Simulation summary

Crystal  Space group  System  Theory  Result
Cs2 Se5  P2<sub>1</sub>2<sub>1</sub>2<sub>1</sub>  -  r2SCAN+rVV10  V/N 34.7 Å^3/atom
Li3AgNp2S6  C2/m  -  r2SCAN shifted to the HSE06 gap  theoretical onset–gap separation (E<sub>onset</sub> − E<sub>gap</sub>) 0.10 eV; direct optical absorption onset E<sub>onset</sub> at 10 μm⁻¹ 1.73 eV; direct absorption coefficient at 589 nm 13 per μm; theoretical maximum power conversion efficiency of a 0.5 μm thick solar cell from direct absorption 30.1 %
4H-SiC  P63mc  Cl on C's site next to P on Si's site  HSE06 hybrid DFT  pairing energy for Cl<sub>C</sub><sup>2+</sup> + P<sub>Si</sub><sup>+</sup> → (Cl<sub>C</sub>–P<sub>Si</sub>)<sup>3+</sup> (> 0 is attractive) -0.34 eV; pairing energy for Cl<sub>C</sub><sup>+</sup> + P<sub>Si</sub><sup>+</sup> → (Cl<sub>C</sub>–P<sub>Si</sub>)<sup>2+</sup> (> 0 is attractive) 1.06 eV; pairing energy for Cl<sub>C</sub><sup>0</sup> + P<sub>Si</sub><sup>+</sup> → (Cl<sub>C</sub>–P<sub>Si</sub>)<sup>+</sup> (> 0 is attractive) 1.29 eV; pairing energy for Cl<sub>C</sub><sup>-</sup> + P<sub>Si</sub><sup>+</sup> → (Cl<sub>C</sub>–P<sub>Si</sub>)<sup>0</sup> (> 0 is attractive) 1.55 eV; pairing energy for Cl<sub>C</sub><sup>-</sup> + P<sub>Si</sub><sup>+</sup> + e⁻ → (Cl<sub>C</sub>–P<sub>Si</sub>)<sup>-</sup> (> 0 is attractive) 1.57 eV
ZrOF2  Pnna  -  r2SCAN meta-GGA  elastic constant C<sub>44</sub> 9.9 GPa; elastic constant C<sub>55</sub> 17.3 GPa; elastic constant C<sub>66</sub> 6.3 GPa